First-principles data

- Cu3GeTe [Pmmm]: optB88-vdW volume of the unit cell 98.39 Å³, number of formula units Z 1, volume per atom 19.68 Å³